First-principles data

cubic CuB4S2 (F23, cubic)
functional: r²SCANh
net magnetic moment: 0.00 μB/formula unit